When tetragonal Rb2LiAuH6 [I4/mmm, No. 139] (+0.5% uniaxial strain parallel to [100]) is calculated with PET-OMat-S (machine-learned potential), the volume is 16.7 Å³ per atom. When ZnSi5 [Cmmm] is calculated with DFT-r2SCAN, the theoretical band gap is 0.00 eV. We ran GW (G0W0 from r²SCAN) on tetragonal VO(PO4) [P4/n, No. 85] and found that its theoretical band gap is 3.57 eV. We ran r²SCAN+rVV10 on SrCuSb [P-6m2] and found that its elastic constant (C11) is 128 GPa, its elastic constant (C12) is 44.0 GPa, its elastic constant (C13) is 21.4 GPa, its elastic constant (C33) is 88.7 GPa and its elastic constant (C44) is 27.7 GPa.